Simulation summary

HfZrLi2 (space group P4mm) (on the lattice of HfZrAg2) was studied in MACE-MPA-0 (machine-learned potential) (remark: doubtful: it relaxed to a cell whose proportions differ from the given one's by over 8%), where its lowest zone-centre optic mode frequency (negative when imaginary) equals 127.5 1/cm.
Within DFT-LDA, AgGa2BiTe2 (space group I-4m2, tetragonal) is found to have a lowest zone-centre optic mode frequency (negative when imaginary) of 32.07 1/cm.
titanium orthosilicate (TiSiO4) (space group P63mc, hexagonal) was studied in GGA-PBEsol, where its lowest zone-centre optic mode frequency (negative when imaginary) equals 11.42 1/cm, its average high-frequency dielectric constant equals 2.596, its long-wavelength index of refraction (isotropic average) equals 1.611 and its linear birefringence (e-ray index minus o-ray index) equals 0.004.
Within PET-MAD-S 1.6 (machine-learned potential), Ca4Mg3 (space group R-3, rhombohedral) is found to have a lowest zone-centre optic mode frequency (negative when imaginary) of 61.60 1/cm.
Mg3HfTi2N6 (space group C2/m, monoclinic) was studied in PET-OMat-S (machine-learned potential), where its lowest zone-centre optic mode frequency (negative when imaginary) equals -83.27 1/cm.
Within PET-OMat-S (machine-learned potential), Mg2LaZn3 (space group P6/mmm, hexagonal) is found to have a lowest zone-centre optic mode frequency (negative when imaginary) of 42.35 1/cm.
Within MACE-MPA-0 (machine-learned potential), In5P4Sb (space group R3m, rhombohedral) is found to have a lowest zone-centre optic mode frequency (negative when imaginary) of 29.96 1/cm.
Within r²SCAN, IrAgCu2 (space group P4/mmm, tetragonal) (at a pressure of 5 GPa) is found to have a lowest zone-centre optic mode frequency (negative when imaginary) of 93.62 1/cm.
SnSi3 (space group P-3m1, trigonal) was studied in PET-OMAD-S (machine-learned potential), where its lowest zone-centre optic mode frequency (negative when imaginary) equals 43.83 1/cm.
Within MACE-MPA-0+D3(BJ) (machine-learned potential), CO2 (space group R-3m) (at 1.5 GPa) is found to have a lowest zone-centre optic mode frequency (negative when imaginary) of 152.9 1/cm.
Within r²SCAN, Au2Nb3 (space group I4/mmm) (at 3 GPa) is found to have a lowest zone-centre optic mode frequency (negative when imaginary) of 80.52 1/cm.
Ca2ZrMnO6 (space group Fm-3m, cubic) was studied in HSE (remark: not the ground state), where its lowest zone-centre optic mode frequency (negative when imaginary) equals -204.8 1/cm.
Within HSE, NbNi4 (space group I4/m, tetragonal) (in the unit cell of NbPt4) is found to have a lowest zone-centre optic mode frequency (negative when imaginary) of -60.47 1/cm.
Within MACE-MPA-0 (machine-learned potential), Ti4N2O5 (space group I4cm, tetragonal) (in the unit cell of Zr4N2O5) is found to have a lowest zone-centre optic mode frequency (negative when imaginary) of -100.2 1/cm.
Within r²SCAN, Ba2Mg2SiGe (space group Pmc21, orthorhombic) is found to have a lowest zone-centre optic mode frequency (negative when imaginary) of 58.53 1/cm.
Within r²SCAN, La2FeZnO6 (space group R-3, rhombohedral) (at a pressure of 10 GPa) (remark: doubtful) is found to have a lowest zone-centre optic mode frequency (negative when imaginary) of 31.90 1/cm.